Computed values

When hexagonal NiSb is calculated with DFT (PBE), the volume of the conventional unit cell is 70.22 Å³, the number of formula units Z is 2 and the volume per atom is 17.55 Å³.
When NbS$_{6}$SnTa (space group Cm) is calculated with SevenNet-0 (machine-learned potential), the unit-cell volume is 445.6 Å³ and the number of atoms in the cell is 18.
When B$_{2}$GeIr$_{5}$Zn$_{2}$ (space group P4/mbm) is calculated with DFT (r2SCAN), the unit cell volume (20 atoms) is 253.8 Å³.
We ran rVV10 on C$_{3}$H$_{6}$Cl$_{6}$Si$_{3}$ (space group P$\bar{1}$) and found that its unit cell volume is 593.8 Å³ and its number of formula units Z is 2.
We ran HSE06+D3 on Si3H2S (space group P21/m) and found that its cell volume (12 atoms) is 214.3 Å³ and its volume per atom is 17.86 Å³.
When Nb2CBi (space group P63/mmc) is calculated with DFT (r2SCAN), the volume of the conventional unit cell is 135.1 Å³ and the number of atoms in the cell is 8.
We ran PET-OMAD-S (machine-learned potential) on D023 Al$_{3}$Zr (space group I4/mmm) and found that its cell volume is 272.7 Å³ and its number of formula units Z is 4.
When Al$_{12}$GdPb$_{16}$ (space group I$\bar{4}$3m) is calculated with PBE+U, the cell volume (58 atoms) is 1530 Å³.
We ran DFT (PBEsol) on AlSb (space group Cmcm) and found that its unit cell volume is 183.9 Å³, its number of atoms in the cell is 8 and its volume per atom is 22.98 Å³.
We ran DFT (r2SCAN) on NbTa$_{2}$ (space group C2/m) and found that its cell volume is 108.3 Å³ and its number of formula units Z is 2.
When antifluorite K$_{2}$O is calculated with hybrid DFT (HSE06), the unit-cell volume (Z = 4) is 261.6 Å³.
We ran DFT (r2SCAN) on Al$_{31}$Fe$_{8}$Ir$_{3}$Os$_{5}$ (space group Pmm2) and found that its conventional cell volume (Z = 1) is 630.3 Å³.
We ran DFT (PBEsol) on Hf$_{3}$PTa (space group Pm$\bar{3}$m) and found that its volume of the unit cell (Z = 1) is 105.9 Å³.
We ran r²SCAN+rVV10 on BaSbTe3 (space group P212121) and found that its volume of the unit cell (40 atoms) is 1422 Å³.
When S$_{3}$Sb$_{2}$ (space group C2/m) is calculated with r²SCAN+rVV10, the volume of the conventional unit cell is 578.0 Å³ and the number of atoms in the cell is 20.
When ordered Na$_{0.5}$Li$_{0.5}$AsF$_{6}$ (space group R$\bar{3}$m) is calculated with SevenNet-0 (machine-learned potential), the unit-cell volume (hexagonal axes) is 735.0 Å³ and the number of atoms in the cell is 48.
We ran PET-OMAD-S (machine-learned potential) on TiAlC2 (space group R-3m) and found that its volume of the conventional unit cell (hexagonal axes, 12 atoms) is 117.3 Å³ and its volume per atom is 9.771 Å³.
When BiO$_{3}$Rh (space group Pnma) is calculated with hybrid DFT (HSE06), the unit cell volume is 251.2 Å³, the number of atoms in the cell is 20 and the volume per atom is 12.56 Å³.
We ran PET-MAD-S 1.6 (machine-learned potential) on GeNbF6 (space group Fm-3m) and found that its unit cell volume is 605.3 Å³, its number of formula units Z is 4 and its volume per atom is 18.92 Å³.
When Na2ZrCl6 (space group R-3) is calculated with r²SCAN+D3(BJ)-ATM, the cell volume (hexagonal axes, 27 atoms) is 697.8 Å³.
We ran DFT (r2SCAN) on Ir3PdP (space group I4/mmm) and found that its unit cell volume is 291.6 Å³, its number of formula units Z is 4 and its volume per atom is 14.58 Å³.
When CoNiCu3 (space group Cm) is calculated with EAM (force field), the unit cell volume (10 atoms) is 114.9 Å³.
We ran DFT (LDA) on Ga$_{3}$Mg (space group I4/mmm) and found that its unit cell volume (Z = 2) is 137.3 Å³.
When CdGaSbTe (space group R3m) is calculated with hybrid DFT (HSE06), the unit cell volume (hexagonal axes) is 383.2 Å³ and the number of formula units Z is 3.
When Cd$_{2}$Nb (space group P6/mmm) is calculated with HISS+SOC, the unit cell volume (3 atoms) is 57.97 Å³ and the volume per atom is 19.32 Å³.
When Cu$_{3}$LaP$_{2}$ (space group C2/m) is calculated with MACE-MPA-0 (machine-learned potential), the cell volume V (Z = 4) is 393.7 Å³.
We ran OFR2 on Bi$_{2}$InOSc (space group P4/mmm) and found that its cell volume is 115.0 Å³ and its number of atoms in the cell is 5.
We ran DFT (r2SCAN) on CuHPO3·2H2O (space group P212121) and found that its unit cell volume (Z = 4) is 437.3 Å³ and its volume per atom is 9.110 Å³.
When BiLa$_{2}$O$_{2}$ (space group I4/mmm) is calculated with DFT (PBEsol), the volume of the conventional unit cell is 228.2 Å³ and the number of atoms in the cell is 10.
We ran DFT (r2SCAN) on AsTiY (space group I4/mmm) and found that its conventional cell volume is 245.2 Å³ and its number of atoms in the cell is 12.
When AcGaO$_{3}$ (space group Pm$\bar{3}$m) is calculated with r²SCAN+rVV10, the unit cell volume (Z = 1) is 60.80 Å³.
When Sc2InGa2N5 (space group C2/m) is calculated with DFT (PBEsol), the unit-cell volume is 216.2 Å³, the number of atoms in the cell is 20 and the volume per atom is 10.81 Å³.